Sc3BC3 (110) surface (P4/mmm, no. 123), film 9.3 angstroms in thickness
functional: LDA
DOS within ~0.2 eV of E_F: 0.244 states/eV per atom

IrGe (P6_3mc, no. 186)
functional: r²SCAN
DOS within ~0.2 eV of E_F: 0.508 states/eV per atom
Fermi velocity averaged over the Fermi surface: 5.981 10⁵ m/s
energy per atom referenced to the Pnma structure: 526.4 meV per atom

Al2ZnCu4Zr (P4/mmm, no. 123)
functional: SG4
DOS within ~0.2 eV of E_F: 0.324 states/eV per atom

Cu2Ge (Fm-3m, no. 225)
functional: GGA-PBEsol
DOS within ~0.2 eV of E_F: 0.376 states/eV per atom
Fermi velocity averaged over the Fermi surface: 10.52 10⁵ m/s

NiLuSi (I4_1md, no. 109)
functional: GGA-PBEsol
DOS within ~0.2 eV of E_F: 0.649 states/eV per atom
arithmetic mean of the Voigt and Reuss shear moduli: 51.28 GPa
E_Hill: 135.3 GPa
elastic constant C11: 173.7 GPa
elastic constant C12: 79.34 GPa
elastic constant C13: 105.1 GPa

Ag5Al (Cmmm), (010) surface, 6.0 Å film
functional: LDA
DOS within ~0.2 eV of E_F: 0.352 states/eV per atom

Sn2Mg2Sr (I4/mmm, no. 139), +2.4% axial strain in the [110] direction
functional: r²SCAN
DOS within ~0.2 eV of E_F: 0.271 states/eV per atom
strain-induced change in total energy: 2.252 meV per atom
uniaxial stress (tension positive): 1.057 GPa

Zr5C4 (R-3m)
functional: LDA
DOS within ~0.2 eV of E_F: 0.427 states/eV per atom